First-principles data

When NaLi2Sb (Amm2) is calculated with r2SCAN, the cell volume V (Z = 2) is 242.7 Å³ and the volume per atom is 30.34 Å³.
We ran r2SCAN on Cd2In2SiSn3Sr8 (Fmm2) and found that its cell volume V (64 atoms) is 2220 Å³.
When the indium tungsten oxide In2WO6 (I-42m) is calculated with PBEsol, the cell volume V (Z = 2) is 233.4 Å³.
When AuCd5 intermetallic (P-62m) is calculated with r2SCAN, the cell volume V is 121.8 Å³ and the number of atoms in the cell is 6.
We ran PBE on Al7P3Sb4 (Imm2) and found that its cell volume V (28 atoms) is 724.1 Å³.
We ran r2SCAN on Be2Se4TeZn3 (R3m) and found that its cell volume V (hexagonal axes) is 648.8 Å³ and its number of atoms in the cell is 30.
We ran r2SCAN on MgZnCd4S2Se4 (Cm) and found that its cell volume V (24 atoms) is 627.2 Å³.
We ran r2SCAN on FePd2Au intermetallic (P4/mmm) and found that its cell volume V (Z = 1) is 60.44 Å³.
We ran HSE06 on the gadolinium tantalum oxide GdTaO3 (Amm2) and found that its cell volume V is 517.2 Å³ and its number of atoms in the cell is 40.
When La3AgZn3 intermetallic (Imm2) is calculated with r2SCAN, the cell volume V (Z = 2) is 355.9 Å³.
We ran rVV10 on AgMg5 (P-62m) and found that its cell volume V (Z = 1) is 124.8 Å³.
We ran PBE on the tungsten niobium oxide WNbO4 (Cmmm) and found that its cell volume V (Z = 2) is 139.8 Å³ and its volume per atom is 11.65 Å³.
When rutile HfO2 (P42/mnm) is calculated with SCAN+rVV10, the cell volume V is 73.38 Å³, the number of atoms in the cell is 6 and the volume per atom is 12.23 Å³.
When the zirconium gold indium carbide Zr4AuInC2 (P-6m2) is calculated with r2SCAN, the cell volume V (8 atoms) is 141.8 Å³.
When Al2GaInN5Sc (C2221) is calculated with PBEsol (remark: doubtful: it relaxed to a cell whose proportions differ from the given one's by over 8%), the cell volume V is 490.4 Å³ and the number of formula units Z is 4.
When the molybdenum iron platinum nitride Mo6Fe3PtN2 (P21) is calculated with r2SCAN, the cell volume V is 306.5 Å³ and the number of atoms in the cell is 24.
We ran r2SCAN+D3(BJ) on CaMgO6WZn (R3) and found that its cell volume V (hexagonal axes, Z = 3) is 341.8 Å³.
When the aluminum silicide Al6Si5 (R-3c) is calculated with r2SCAN, the cell volume V (hexagonal axes) is 1272 Å³ and the number of atoms in the cell is 66.
When CO2 (P21/c) is calculated with CHGNet 0.3.0+D3(BJ) (machine-learned potential), the cell volume V (72 atoms) is 624.6 Å³.
We ran r2SCAN on HgBe2Te3 (I-4m2) and found that its cell volume V is 317.9 Å³ and its number of atoms in the cell is 12.
We ran PBEsol on Co2GeSi (Pmma) and found that its cell volume V (8 atoms) is 93.90 Å³.
We ran r2SCAN on the cerium copper germanide Ce3Cu4Ge4 (Immm) and found that its cell volume V (Z = 2) is 415.1 Å³.
When LuIrAl intermetallic (Pnma) is calculated with r2SCAN, the cell volume V (Z = 4) is 218.8 Å³ and the volume per atom is 18.23 Å³.
When Zr3Ti2Ag intermetallic (P4/mmm) is calculated with MACE-MPA-0 (machine-learned potential), the cell volume V is 121.9 Å³ and the number of atoms in the cell is 6.
When the chromium silicide CrSi (P213) is calculated with TPSS, the cell volume V is 94.45 Å³ and the number of atoms in the cell is 8.
We ran HSE06 on NbRuMo2 (P4/mmm) and found that its cell volume V is 61.63 Å³, its number of atoms in the cell is 4 and its volume per atom is 15.41 Å³.
When the platinum nickel silicide PtNiSi (F-43m) is calculated with rSCAN, the cell volume V is 166.4 Å³ and the number of formula units Z is 4.
We ran rVV10 on MnCo3Ga4 intermetallic (P4/mmm) and found that its cell volume V is 99.87 Å³ and its number of atoms in the cell is 8.
When the hafnium zinc gallium nitride Hf4ZnGaN2 (P-6m2) is calculated with WC, the cell volume V is 121.5 Å³, the number of formula units Z is 1 and the volume per atom is 15.19 Å³.
When the strontium hafnium zirconium oxide Sr2HfZrO6 (P4/mmm) is calculated with MACE-MPA-0 (machine-learned potential), the cell volume V is 144.9 Å³ and the number of formula units Z is 1.
We ran r2SCAN on RbNaCa2P2 (P4mm) and found that its cell volume V is 185.0 Å³ and its number of formula units Z is 1.
We ran PBEsol on Cs4Cu3Ag intermetallic (Pmm2) and found that its cell volume V (8 atoms) is 299.3 Å³.